First-principles data

monoclinic YGa2AlN4 (Pm) | PET-OMAD-S (machine-learned potential) | unit-cell volume 100.9 Å³ | number of formula units Z 1
cubic ordered InSb0.75P0.25 (P-43m) | LDA | unit-cell volume (8 atoms) 251.7 Å³ | volume per atom 31.46 Å³
trigonal RuPd7Pt4 (P-3m1) | r2SCAN | unit-cell volume 178.8 Å³ | number of formula units Z 1 | volume per atom 14.90 Å³
cubic SiB6 (silicon hexaboride) (Pm-3m) | SCAN | unit-cell volume (7 atoms) 69.72 Å³
rhombohedral BaSr2Al4O9 (R-3m) | PBEsol | unit-cell volume (hexagonal axes, Z = 3) 537.5 Å³ | volume per atom 11.20 Å³
NbSiS (P4/nmm) | r²SCAN+rVV10 | unit-cell volume 100.6 Å³ | number of atoms in the cell 6
trigonal Li2Ba3PaO6 (P-3m1) | r2SCAN | unit-cell volume (12 atoms) 226.3 Å³
triclinic Fe8Si3O16 (P1) | r²SCAN+U | unit-cell volume 290.8 Å³ | number of formula units Z 1
tetragonal Mn2CoZn (P4mm) | r2SCAN | unit-cell volume 52.12 Å³ | number of formula units Z 1
monoclinic CaSrSb2As2 (Pm) | r2SCAN | unit-cell volume 166.8 Å³ | number of atoms in the cell 6 | volume per atom 27.80 Å³
L11 NiCu (R-3m) | LDA | unit-cell volume (hexagonal axes) 62.50 Å³ | number of formula units Z 3
monoclinic BaIrAuBi2 (P2_1/m) | r²SCAN+rVV10 | unit-cell volume 264.2 Å³ | number of formula units Z 2
tetragonal HfZr2SiO8 (I-4) | PBEsol | unit-cell volume 253.2 Å³ | number of atoms in the cell 24
tetragonal CoGaGeO5 (P4/nmm) | r²SCAN+U | unit-cell volume (16 atoms) 184.8 Å³
LuTaN2O (Fmmm) | PBEsol | unit-cell volume (Z = 8) 475.8 Å³ | volume per atom 11.89 Å³
orthorhombic TlGaTi2S6 (Pmm2) | PBEsol (remark: doubtful) | unit-cell volume (10 atoms) 227.1 Å³
Sr2GeO4 (P21/m) | vdW-DF3-opt1 | unit-cell volume (Z = 2) 215.8 Å³
LaPd2As2 (I4/mmm) | revPBE+D3 | unit-cell volume 187.0 Å³ | number of atoms in the cell 10
trigonal ZnHgTe2 (P3m1) | SevenNet-l3i5 (machine-learned potential) | unit-cell volume 265.6 Å³ | number of formula units Z 2
orthorhombic Zr2N2Te (Immm) | r2SCAN | unit-cell volume 196.8 Å³ | number of formula units Z 2
monoclinic RbNaCd3O4 (Cm) | r2SCAN | unit-cell volume 306.5 Å³ | number of formula units Z 2
tetragonal CdSnSe2 (P4/mmm) | SCAN | unit-cell volume (4 atoms) 99.20 Å³ | volume per atom 24.80 Å³
tetragonal LiIn3Ga3Bi (P4mm) | PBEsol | unit-cell volume (8 atoms) 176.2 Å³
tetragonal ScPbSe2I (I-4m2) | r2SCAN | unit-cell volume 348.1 Å³ | number of formula units Z 2
tetragonal RbAg7Ta4Nb4O24 (I4mm) | HSE06 | unit-cell volume 1004 Å³ | number of atoms in the cell 80
Zr5ScSn2 (I4/mmm) | r2SCAN | unit-cell volume (16 atoms) 356.5 Å³ | volume per atom 22.28 Å³
tetragonal RbTl2NbSe4 (I-42m) | PBEsol | unit-cell volume (16 atoms) 498.6 Å³ | volume per atom 31.17 Å³
B2 AuY (Pm-3m) | r2SCAN | unit-cell volume (Z = 1) 46.05 Å³ | volume per atom 23.03 Å³
orthorhombic TiAl3 (titanium trialuminide) (Pmm2) | LDA | unit-cell volume 61.35 Å³ | number of atoms in the cell 4
cubic perovskite thallium manganese trichloride (Pm-3m) | r²SCANh | unit-cell volume (Z = 1) 126.0 Å³
trigonal Cd2SnS2Se (P3m1) | PET-OMat-S (machine-learned potential) | unit-cell volume 139.2 Å³ | number of formula units Z 1
TaWCo3Cu (R3m) | PET-OMat-S (machine-learned potential) | unit-cell volume (hexagonal axes, Z = 3) 226.1 Å³ | volume per atom 12.56 Å³